According to DFT-LDA, BaTaO3 (Pm-3m, No. 221) has a cell volume V (Z = 1) of 65.83 Å³. According to r2SCAN meta-GGA, V3B4C (P63/mmc) has a cell volume V (Z = 2) of 128.8 Å³. At the DFT (PBEsol) level, Rb4PtPdC4 (P-3m1, No. 164) shows a cell volume V of 257.6 Å³, a number of formula units Z of 1 and a volume per atom of 25.76 Å³. At the PET-OMat-S (machine-learned potential) level, Ir2Ni2GeSi3 (Pm, No. 6) shows a cell volume V of 109.3 Å³ and a number of formula units Z of 1. According to r2SCAN meta-GGA, Na2RaSiS4 (I-42m, No. 121) has a cell volume V of 407.1 Å³ and a number of formula units Z of 2. According to GFN1-xTB (tight binding), ordered Si0.5Ge0.3Sn0.2 (R3m, No. 160) has a cell volume V (hexagonal axes) of 738.0 Å³, a number of atoms in the cell of 30 and a volume per atom of 24.60 Å³. At the PET-MAD-S 1.6 (machine-learned potential) level, CdZn2Se3 (Cc, No. 9) shows a cell volume V of 590.2 Å³ and a number of formula units Z of 4. At the r2SCAN meta-GGA level, NbV4W3 (Pmmm, No. 47) shows a cell volume V (Z = 1) of 117.7 Å³. At the DFT-LDA level, CuAgRhI6 (R3, No. 146) shows a cell volume V (hexagonal axes, 27 atoms) of 762.3 Å³. At the BEEF-vdW level, Sc2InAlN4 (C2/m, No. 12) shows a cell volume V of 179.3 Å³ and a number of formula units Z of 2. According to r2SCAN meta-GGA, NaCl-type NdTe has a cell volume V of 266.2 Å³ and a number of atoms in the cell of 8. At the HSE06 hybrid DFT level, Zn5S2SeTe2 (Cm, No. 8) shows a cell volume V (20 atoms) of 478.9 Å³ and a volume per atom of 23.94 Å³. At the r²SCAN+D3(BJ) level, 1T'-TaTe2 (C2/m) shows a cell volume V (Z = 6) of 477.4 Å³. According to r2SCAN meta-GGA, Sr8Al12SbO24I (P-43m, No. 215) has a cell volume V (Z = 1) of 840.9 Å³. According to DFT (PBEsol), ordered Mg0.75Zn0.25Se (P-43m, No. 215) has a cell volume V of 201.2 Å³ and a number of atoms in the cell of 8. At the r2SCAN meta-GGA level, ErNb2Fe9 (R-3m) shows a cell volume V (hexagonal axes, 36 atoms) of 500.0 Å³. According to DFT (PBEsol), MgCd2HgTe4 (P-42m, No. 111) has a cell volume V of 272.3 Å³ and a number of formula units Z of 1. According to DFT-LDA, AlB2-type VB2 (P6/mmm, No. 191) has a cell volume V of 22.45 Å³ and a number of formula units Z of 1. According to r²SCAN+D3(BJ), C18H12N2Se2 (P-1, No. 2) (remark: doubtful: it relaxed to a cell whose proportions differ from the given one's by over 8%) has a cell volume V (Z = 1) of 364.2 Å³ and a volume per atom of 10.71 Å³. According to r²SCAN+rVV10, CaAg2SiTe4 (I222, No. 23) has a cell volume V (Z = 2) of 469.1 Å³. At the r2SCAN meta-GGA level, Gd3In5O12 (Ia-3d, No. 230) shows a cell volume V (Z = 8) of 2243 Å³. According to DFT (PBEsol), GeCu (P63/mmc, No. 194) has a cell volume V of 60.13 Å³ and a number of formula units Z of 2. According to DFT (PBE), WTiO4 (Cmmm) has a cell volume V of 133.1 Å³, a number of formula units Z of 2 and a volume per atom of 11.09 Å³. At the DFT (PBEsol) level, CsKZn2As2 (P-3m1, No. 164) shows a cell volume V (6 atoms) of 167.1 Å³. At the DFT (PBEsol) level, WFe2AuN (P4/mmm, No. 123) (remark: not the ground state) shows a cell volume V (Z = 1) of 61.11 Å³. According to r2SCAN meta-GGA, SrSnSe2 (P4/mmm, No. 123) has a cell volume V of 116.6 Å³, a number of atoms in the cell of 4 and a volume per atom of 29.16 Å³. According to HISS, GeSi3 (Pmm2, No. 25) has a cell volume V of 163.8 Å³ and a number of formula units Z of 2. At the PET-OMAD-S (machine-learned potential) level, In2Ga5Sb4As3 (Cm) shows a cell volume V (Z = 2) of 769.8 Å³. According to rev-vdW-DF2, AgF (Cmcm, No. 63) has a cell volume V of 115.4 Å³, a number of atoms in the cell of 8 and a volume per atom of 14.43 Å³. According to DFT (PBEsol), InN (R3m, No. 160) has a cell volume V (hexagonal axes, 30 atoms) of 464.7 Å³. According to HSE06 hybrid DFT, Be2CdZn2Te5 (I-4m2, No. 119) has a cell volume V of 547.1 Å³, a number of formula units Z of 2 and a volume per atom of 27.36 Å³. At the DFT (PBEsol) level, Pb4Sn2SeSTe4 (Cm, No. 8) shows a cell volume V of 728.9 Å³, a number of formula units Z of 2 and a volume per atom of 30.37 Å³.